First-principles data

| compound | space group | method | ion-clamped dielectric constant | ionic dielectric constant | refr. index | optical birefringence | reflectance in the transparent region below the gap | clamped-ion polarisability [Å³ per formula unit] |
|---|---|---|---|---|---|---|---|---|
| RuBi4Br2 | #12 | r2SCAN and r2SCAN+rVV10 | 10.3 | 7.17 | 3.21 | 0.353 | 0.276 | 39.7 |